First-principles data

formula	symmetry	theory	incompressibility [GPa]
MnPt2Ni9	P-3m1, #164	MACE-MPA-0 (machine-learned potential)	205
Ga2AlS4	P6_3/mmc, #194	r2SCAN+rVV10	40
Sr2LaBiO6	P2_1/c, #14	r2SCAN+rVV10	121
AgZn3	P-4m2, #115	r2SCAN	101
C9H13NO6S	P2_1, #4	r2SCAN+rVV10	22
MnPS4	C2/m, #12	r2SCAN+rVV10	44
Ca2Pt3Si	P63/mmc	r2SCAN	135
Sr2Pd4Ge3As	P-4m2	r2SCAN	93
Ti2AlO	P6_3/mmc, #194	r2SCAN	168
Ta4Co2C	Fd-3m, #227	r2SCAN	246
Cu5Ga9Se16	P-4m2, #115	r2SCAN	57
Ca3PdSn5	P-62m, #189	r2SCAN	53
GdNi12B6	R-3m, #166	r2SCAN	213
CdInBr3	Pnma, #62	r2SCAN+rVV10	22
PaB12	P63/mmc	r2SCAN	239
CaNiP2O7	P-1, #2	r2SCAN+U	90
Zr5TaSi4	P4/m, #83	PET-OMAD-S (machine-learned potential)	131
barium fluorapatite (Ba5(PO4)3F)	-	r2SCAN	70
Co2Be2Al	P4/mmm, #123	r2SCAN	189
LaMg2InGe	I4mm, #107	r2SCAN	57
Ti4Fe2O	Fd-3m	r2SCAN	159
Y2CoIrB2N2	P-4m2, #115	r2SCAN	215
nchwaningite (Mn2SiO3(OH)2·H2O)	-	r2SCAN+U+rVV10	82
K2Ni3Se4	Fddd, #70	r2SCAN+rVV10	31
MoRh4	I4/mmm, #139	PBEsol	289
KNa2TlBrCl3	Pm, #6	PBEsol	22
MgMnTi(PO4)3	Cc, #9	r2SCAN+U	133
FrKNaSb	P-3m1	r2SCAN	11
Be2GeO4	I-4, #82	r2SCAN	148
C8H7Cl2N3S	P-1, #2	r2SCAN+rVV10	12
Mo2P4O15	P2_1, #4	r2SCAN+U	40
KRhTe	P4/nmm, #129	r2SCAN+rVV10	26